Calculated properties

Task: estimate the PET-MAD-S 1.6 (machine-learned potential) result for HfZr3C3N [C2/m].
Answer: conventional cell volume (Z = 2) 203.7 Å³

Task: estimate the DFT (PBEsol) result for Ni₃B [I4̄2m].
Answer: cell volume 288.2 Å³ and number of formula units Z 8

Task: estimate the HSE06 hybrid DFT result for NaK₃Te₂ [P4̄m2].
Answer: conventional cell volume 255.8 Å³ and number of formula units Z 1

Q: What does PET-OMat-S (machine-learned potential) give for YHfNi2Al4 [Amm2]?
A: The cell volume (Z = 2) is 264.8 Å³ and the volume per atom is 16.55 Å³.

Q: What does DFT (PBEsol) give for Zn₄HgSe₂Te₃ [R3m]?
A: The volume of the unit cell (hexagonal axes, 30 atoms) is 806.7 Å³.

Q: What does DFT (PBEsol) give for SnGe₂Te₃ [P3̄m1]?
A: The conventional cell volume is 169.1 Å³, the number of formula units Z is 1 and the volume per atom is 28.18 Å³.

Q: What does PET-OMat-S (machine-learned potential) give for PtAg₂Sr₂O₂Se₂ [I4/mmm]?
A: The cell volume is 354.5 Å³, the number of atoms in the cell is 18 and the volume per atom is 19.70 Å³.

Q: What does r2SCAN-L give for PtCu₂Ni [P4/mmm]?
A: The cell volume (4 atoms) is 50.14 Å³ and the volume per atom is 12.54 Å³.